DFT results

r2SCAN+rVV10 run on NaMg4P3 (R-3m, No. 166) finished: κL along a at 300 K (BTE, r2SCAN) = 3.41 W/m-K, phonon thermal conductivity along b at 300 K from r²SCAN Boltzmann transport calculations = 3.41 W/m-K, lattice thermal conductivity along [001] at 300 K obtained by solving the BTE with r2SCAN force constants = 1.63 W/m-K, MFP below which phonons contribute 50% of κ_lat at 300 K (r²SCAN, BTE) = 7.6 nm, κL (avg., isotopically pure, 300 K, r2SCAN-BTE) = 2.84 W/m-K, 4-phonon to total scattering rate ratio for heat-carrying modes (phonon BTE, r2SCAN, 300 K) = 17.5 %